Calculated properties

lithium uranium oxide LiUO<sub>3</sub> in R3c by r2SCAN+U and HSE06 => elastic stiffness constant C<sub>11</sub> 175 GPa, elastic stiffness constant C<sub>12</sub> 55.9 GPa, elastic stiffness constant C<sub>13</sub> 58.0 GPa, elastic stiffness constant C<sub>33</sub> 142 GPa, elastic stiffness constant C<sub>44</sub> 73.6 GPa, elastic stiffness constant C<sub>14</sub> -19.7 GPa